In4Mg7 (P-6m2) was studied in r²SCAN, where its CIELAB lightness L* equals 91, its color coordinate a* equals 0.00, its yellowness (b*) equals -1 and its CIE 1976 a,b chroma equals 1.

Within r²SCAN, Ca3N6Nb2Zr (C2/m) is found to have a CIELAB lightness L* of 55, a color coordinate a* of -7, a yellowness (b*) of -12 and a CIE 1976 a,b chroma of 14.

Within r²SCAN, YAgAu2Al2 (P-3m1) is found to have a CIELAB lightness L* of 80, a color coordinate a* of 8, a yellowness (b*) of 9 and a CIE 1976 a,b chroma of 12.

Within r²SCAN, Cu4PdY5 (P4/mmm) is found to have a CIELAB lightness L* of 70, a color coordinate a* of 8, a yellowness (b*) of 10 and a CIE 1976 a,b chroma of 12.

Within r²SCAN, As2Cu2Sc (P-3m1) is found to have a CIELAB lightness L* of 65, a color coordinate a* of 8, a yellowness (b*) of -6 and a CIE 1976 a,b chroma of 10.

Within r²SCAN, tetragonal Ge2LaPt2 is found to have a CIELAB lightness L* of 72, a color coordinate a* of 8, a yellowness (b*) of 2 and a CIE 1976 a,b chroma of 8.

Within r²SCAN, Al7La2 (P-3m1) is found to have a CIELAB lightness L* of 85, a color coordinate a* of -1, a yellowness (b*) of 2 and a CIE 1976 a,b chroma of 2.

Within r2SCAN+rVV10, AuBa2Te3 (Cmcm) is found to have a CIELAB lightness L* of 53, a color coordinate a* of 2, a yellowness (b*) of -14 and a CIE 1976 a,b chroma of 14.

Ga8NiY2 (P4/mmm) was studied in r²SCAN, where its CIELAB lightness L* equals 84, its color coordinate a* equals -1, its yellowness (b*) equals -1 and its CIE 1976 a,b chroma equals 1.

Within r²SCAN, In2MgRh3 (P-3m1) is found to have a CIELAB lightness L* of 78, a color coordinate a* of -1, a yellowness (b*) of 3 and a CIE 1976 a,b chroma of 3.

Within r²SCAN, NO2Y3 (Pnma) is found to have a CIELAB lightness L* of 94, a color coordinate a* of -3, a yellowness (b*) of 17 and a CIE 1976 a,b chroma of 17.

Within r²SCAN, RhGe4P4 (P1) is found to have a CIELAB lightness L* of 71, a color coordinate a* of -5, a yellowness (b*) of -4 and a CIE 1976 a,b chroma of 7.

Within r²SCAN, Ca2In3Ir2Zn (Cm) is found to have a CIELAB lightness L* of 78, a color coordinate a* of 0.00, a yellowness (b*) of 6 and a CIE 1976 a,b chroma of 6.

Within r²SCAN, Au5Ga (Cmmm) is found to have a CIELAB lightness L* of 84, a color coordinate a* of 3, a yellowness (b*) of 8 and a CIE 1976 a,b chroma of 9.

Within r²SCAN, Ni2IrInB (P4/mmm) is found to have a CIELAB lightness L* of 77, a color coordinate a* of -1, a yellowness (b*) of 12 and a CIE 1976 a,b chroma of 12.

Within r²SCAN, CaMg3Pd (Pnma) is found to have a CIELAB lightness L* of 92, a color coordinate a* of -1, a yellowness (b*) of 8 and a CIE 1976 a,b chroma of 8.

Cu6Ga5Zr3 (Immm) was studied in r²SCAN, where its CIELAB lightness L* equals 77, its color coordinate a* equals 0.00, its yellowness (b*) equals 7 and its CIE 1976 a,b chroma equals 7.

CoMn (Pm-3m) was studied in r²SCAN, where its CIELAB lightness L* equals 74, its color coordinate a* equals -1, its yellowness (b*) equals -8 and its CIE 1976 a,b chroma equals 9.

LaS3Sc2 (P-3m1) was studied in r²SCAN, where its CIELAB lightness L* equals 76, its color coordinate a* equals 11, its yellowness (b*) equals 52 and its CIE 1976 a,b chroma equals 53.

Ca6CuN (C2/m) was studied in r2SCAN+rVV10, where its CIELAB lightness L* equals 77, its color coordinate a* equals -2, its yellowness (b*) equals 23 and its CIE 1976 a,b chroma equals 23.

MgPdSi2Sr (I-4m2) was studied in r²SCAN, where its CIELAB lightness L* equals 70, its color coordinate a* equals -1, its yellowness (b*) equals -3 and its CIE 1976 a,b chroma equals 3.

Within r²SCAN, HoIn (Pm-3m) is found to have a CIELAB lightness L* of 82, a color coordinate a* of 1, a yellowness (b*) of -2 and a CIE 1976 a,b chroma of 2.

Pt2Se3Ta (P21/m) was studied in r2SCAN+rVV10, where its CIELAB lightness L* equals 69, its color coordinate a* equals -1, its yellowness (b*) equals -4 and its CIE 1976 a,b chroma equals 4.

Within r²SCAN, Mg2Pt3Zr2 (R3m) is found to have a CIELAB lightness L* of 76, a color coordinate a* of -1, a yellowness (b*) of 3 and a CIE 1976 a,b chroma of 3.